Computed values

LDA run on 2H-copper indium oxide in P6_3/mmc, No. 194 finished: unit cell volume (Z = 2) = 107.6 Å³
PBEsol run on Sb3GaPAs3 in Pmm2 finished: unit cell volume = 187.6 Å³, number of atoms in the cell = 8
MACE-MPA-0 (machine-learned potential) run on cubic cobalt metal (Co) in Fm-3m, No. 225 finished: unit cell volume = 43.61 Å³, number of atoms in the cell = 4, volume per atom = 10.90 Å³
PET-OMat-S (machine-learned potential) run on tetragonal Co2HfSi2 in I4/mmm, No. 139 finished: unit cell volume = 133.6 Å³, number of formula units Z = 2, volume per atom = 13.36 Å³
optB88-vdW run on cubic Li2Pd3B in P4_332, No. 212 finished: unit cell volume (Z = 4) = 316.3 Å³
PBE+U run on CaInNiO4 in P212121 finished: unit cell volume (Z = 4) = 380.8 Å³
r2SCAN run on stannite Cu2ZnGeSe4 in I-42m finished: unit cell volume (16 atoms) = 348.3 Å³
PET-MAD-S 1.6 (machine-learned potential) run on tetragonal Ti10TaNbSb4 in I-42m, No. 121 finished: unit cell volume = 565.6 Å³, number of atoms in the cell = 32
MACE-MPA-0 (machine-learned potential) run on tetragonal CoIn2 in I4/mcm, No. 140 finished: unit cell volume = 227.4 Å³, number of atoms in the cell = 12
MACE-MPA-0 (machine-learned potential) run on trigonal InB5N6 in P3m1, No. 156 finished: unit cell volume (Z = 1) = 88.31 Å³
PET-OMat-S (machine-learned potential) run on tetragonal TiNb2Ni3 in P4/mmm, No. 123 finished: unit cell volume = 84.17 Å³, number of atoms in the cell = 6, volume per atom = 14.03 Å³
PBEsol run on FeAl in Pm-3m finished: unit cell volume = 23.04 Å³, number of formula units Z = 1, volume per atom = 11.52 Å³